Calculated properties

Q: What does r2SCAN+rVV10 give for Cl2 F2 Sn1 (I4/mmm, #139)?
A: The unit cell volume is 236.2 Å³, the number of atoms in the cell is 10 and the volume per atom is 23.62 Å³.

Task: estimate the r²SCAN result for Sn5 Ti6 (P6$_3$/mmc, #194).
Answer: conventional cell volume 423.7 Å³ and number of formula units Z 2